Calculations on N replacing Si in full-Heusler Fe2TiSi (in the growth regime where the defect forms most readily) with r2SCAN with HSE06 band edges yield an E_f(q = -1, EF = E_VBM) of 7.67 eV.
Calculations on Cl on O's site in Bi12TiO20 in I23 (site 8c at 0.19 0.19 0.19, in the growth that favours it most) with r2SCAN with HSE06 band edges yield an E_f(q = +1, EF = E_VBM) of -0.79 eV and an E_f(q = -1, EF = E_VBM) of 5.92 eV.
Calculations on N replacing O in AlGeO3 in P-31m (in the growth regime where the defect forms most readily) with r2SCAN with HSE06 band edges yield an E_f(q = 0, EF = E_VBM) of 3.10 eV and an E_f(q = -1, EF = E_VBM) of 5.55 eV.
Calculations on a N interstitial in YAl3N4 (yttrium aluminum nitride) in Cm (in the growth regime where the defect forms most readily) with r2SCAN with HSE06 band edges yield an E_f(q = +3, EF = E_VBM) of -0.25 eV, an E_f(q = +2, EF = E_VBM) of 0.20 eV, an E_f(q = 0, EF = E_VBM) of 3.01 eV, an E_f(q = -1, EF = E_VBM) of 5.04 eV, an E_f(q = -2, EF = E_VBM) of 9.53 eV and an E_f(q = -3, EF = E_VBM) of 12.07 eV.